Computed values

Calculations on HgSe in Pnma with r2SCAN+SOC yield a valence-band spin splitting of 0.00 meV, a VB spin-splitting coefficient α of 0.00 eV Å, a spin splitting of the conduction band of 0.00 meV and a conduction-band spin-splitting coefficient α of 0.00 eV Å.

Calculations on Tl2GeTeO6 in R3, rhombohedral with r2SCAN+SOC yield a valence-band spin splitting of 0.00 meV, a spin splitting of the conduction band of 5 meV and a conduction-band spin-splitting coefficient α of 0.16 eV Å.

With r2SCAN+SOC, we obtain for GeTe2 in Fdd2 a valence-band spin splitting of 0.00 meV, a VB spin-splitting coefficient α of 0.11 eV Å and a spin splitting of the conduction band of 14 meV.

Calculations on CaMg14ZnO16 in Pmmm, orthorhombic with r2SCAN+SOC yield a valence-band spin splitting of 0.00 meV, a VB spin-splitting coefficient α of 0.00 eV Å, a spin splitting of the conduction band of 0.00 meV and a conduction-band spin-splitting coefficient α of 0.00 eV Å.